Calculated properties

With r2SCAN+rVV10, we obtain for Ba2InTiS5 [Cmc21] (at 300 K) a κ_ph ∥ a of 2.3 W/m·K, a lattice thermal conductivity along [010] of 1.0 W/m·K and a lattice thermal conductivity κ_l in the c direction of 1.4 W/m·K.

Calculations on the barium lanthanum fluoride Ba2LaF6 [Immm, No. 71] (at a temperature of 300 K) with DFT-r2SCAN yield a lattice heat conductivity of 3.0 W/m·K, a lattice contribution to thermal conductivity in the isotopically pure limit of 3.0 W/m·K, a lattice thermal conductivity of a polycrystal with 100 nm grains of 2.1 W/m·K, a lattice contribution to the thermal diffusivity of 1.5 mm²/s, a C_V of 2.05 MJ/(m³ K) and a mode-heat-capacity-weighted average anharmonic linewidth as a percentage of frequency of 4.6.

With DFT-r2SCAN, we obtain for LaCdSbO [P4/nmm, No. 129] (at a temperature of 300 K) a lattice heat conductivity of 2.4 W/m·K, a lattice contribution to thermal conductivity in the isotopically pure limit of 2.4 W/m·K, a lattice thermal conductivity of a polycrystal with 100 nm grains of 1.6 W/m·K, a lattice contribution to the thermal diffusivity of 1.4 mm²/s, a C_V of 1.68 MJ/(m³ K) and a mode-heat-capacity-weighted average anharmonic linewidth as a percentage of frequency of 4.0.

Calculations on Sr2(CN2)Cl2 [C2/m] (at 600 K) with DFT-r2SCAN yield a lattice thermal conductivity along [010] of 2.0 W/m·K.

With r2SCAN+U, we obtain for MnHfSb2O8 [Cmmm] (at 600 K) a lattice heat conductivity of 9.1 W/m·K, a lattice contribution to thermal conductivity in the isotopically pure limit of 9.1 W/m·K, a lattice thermal conductivity of a polycrystal with 100 nm grains of 6.3 W/m·K, a lattice contribution to the thermal diffusivity of 2.9 mm²/s, a C_V of 3.17 MJ/(m³ K) and a mode-heat-capacity-weighted average anharmonic linewidth as a percentage of frequency of 2.6.

Calculations on the strontium calcium aluminum phosphide Sr2CaAl2P4 [C2/m, No. 12] (at a temperature of 600 K) with DFT-r2SCAN yield a lattice heat conductivity of 1.9 W/m·K, a lattice contribution to thermal conductivity in the isotopically pure limit of 1.9 W/m·K, a lattice thermal conductivity of a polycrystal with 100 nm grains of 1.6 W/m·K, a lattice contribution to the thermal diffusivity of 1.1 mm²/s, a C_V of 1.72 MJ/(m³ K) and a mode-heat-capacity-weighted average anharmonic linewidth as a percentage of frequency of 3.2.

Calculations on Y2VO4(PO4) [I-4m2] (at 300 K) with DFT-r2SCAN yield a lattice heat conductivity of 9.1 W/m·K, a lattice contribution to thermal conductivity in the isotopically pure limit of 9.1 W/m·K, a lattice thermal conductivity of a polycrystal with 100 nm grains of 6.2 W/m·K, a lattice contribution to the thermal diffusivity of 4.0 mm²/s, a C_V of 2.29 MJ/(m³ K) and a mode-heat-capacity-weighted average anharmonic linewidth as a percentage of frequency of 1.3.

Calculations on Ru3IrO8 [Immm] (at 300 K) with DFT-r2SCAN yield a lattice heat conductivity of 68 W/m·K, a lattice contribution to thermal conductivity in the isotopically pure limit of 72 W/m·K, a lattice thermal conductivity of a polycrystal with 100 nm grains of 26 W/m·K, a lattice contribution to the thermal diffusivity of 24 mm²/s, a C_V of 2.79 MJ/(m³ K) and a mode-heat-capacity-weighted average anharmonic linewidth as a percentage of frequency of 0.35.

Calculations on CaTi(BO3)2 [R-3, No. 148] (at a temperature of 300 K) with DFT-r2SCAN yield a lattice heat conductivity of 8.9 W/m·K, a lattice contribution to thermal conductivity in the isotopically pure limit of 9.0 W/m·K, a lattice thermal conductivity of a polycrystal with 100 nm grains of 6.5 W/m·K, a lattice contribution to the thermal diffusivity of 3.6 mm²/s, a C_V of 2.51 MJ/(m³ K) and a mode-heat-capacity-weighted average anharmonic linewidth as a percentage of frequency of 1.5.

Calculations on the barium bismuth aluminum oxide BaBi2Al4O12 [I4/m, No. 87] (at a temperature of 600 K) with DFT-r2SCAN yield a lattice heat conductivity of 2.6 W/m·K, a lattice contribution to thermal conductivity in the isotopically pure limit of 2.6 W/m·K, a lattice thermal conductivity of a polycrystal with 100 nm grains of 2.1 W/m·K, a lattice contribution to the thermal diffusivity of 0.81 mm²/s, a C_V of 3.17 MJ/(m³ K) and a mode-heat-capacity-weighted average anharmonic linewidth as a percentage of frequency of 2.8.

With r2SCAN+rVV10, we obtain for the calcium tin nitride CaSn2N2 [R-3m, No. 166] (at a temperature of 300 K) a lattice heat conductivity of 11 W/m·K, a lattice contribution to thermal conductivity in the isotopically pure limit of 12 W/m·K, a lattice thermal conductivity of a polycrystal with 100 nm grains of 7.2 W/m·K, a lattice contribution to the thermal diffusivity of 5.7 mm²/s, a C_V of 1.94 MJ/(m³ K) and a mode-heat-capacity-weighted average anharmonic linewidth as a percentage of frequency of 1.8.

With DFT-r2SCAN, we obtain for BaCoOS [Cmcm, No. 63] (at a temperature of 300 K) a lattice heat conductivity of 3.6 W/m·K, a lattice contribution to thermal conductivity in the isotopically pure limit of 3.6 W/m·K, a lattice thermal conductivity of a polycrystal with 100 nm grains of 2.5 W/m·K, a lattice contribution to the thermal diffusivity of 1.8 mm²/s, a C_V of 1.95 MJ/(m³ K) and a mode-heat-capacity-weighted average anharmonic linewidth as a percentage of frequency of 2.7.

Calculations on the barium calcium sulfide BaCaS2 [R-3m, No. 166] (at a temperature of 300 K) with r2SCAN+rVV10 yield a lattice heat conductivity of 5.0 W/m·K, a lattice contribution to thermal conductivity in the isotopically pure limit of 5.0 W/m·K, a lattice thermal conductivity of a polycrystal with 100 nm grains of 3.4 W/m·K, a lattice contribution to the thermal diffusivity of 3.5 mm²/s, a C_V of 1.42 MJ/(m³ K) and a mode-heat-capacity-weighted average anharmonic linewidth as a percentage of frequency of 1.6.

With r2SCAN+rVV10, we obtain for AcSI [R-3m] (at 600 K) a lattice heat conductivity of 1.3 W/m·K, a lattice contribution to thermal conductivity in the isotopically pure limit of 1.3 W/m·K, a lattice thermal conductivity of a polycrystal with 100 nm grains of 1.1 W/m·K, a lattice contribution to the thermal diffusivity of 1.2 mm²/s, a C_V of 1.08 MJ/(m³ K) and a mode-heat-capacity-weighted average anharmonic linewidth as a percentage of frequency of 2.6.

Calculations on the bismuth iron indium oxide BiFe2InO6 [R3, No. 146] (at a temperature of 600 K) with r2SCAN+U yield a κ_ph ∥ a of 2.6 W/m·K, a lattice thermal conductivity along [010] of 2.6 W/m·K and a lattice thermal conductivity κ_l in the c direction of 2.2 W/m·K.

With DFT-r2SCAN, we obtain for YbBi2O4I [P4/mmm, No. 123] (at a temperature of 600 K) a lattice heat conductivity of 2.8 W/m·K, a lattice contribution to thermal conductivity in the isotopically pure limit of 2.8 W/m·K, a lattice thermal conductivity of a polycrystal with 100 nm grains of 2.4 W/m·K, a lattice contribution to the thermal diffusivity of 1.3 mm²/s, a C_V of 2.18 MJ/(m³ K) and a mode-heat-capacity-weighted average anharmonic linewidth as a percentage of frequency of 6.6.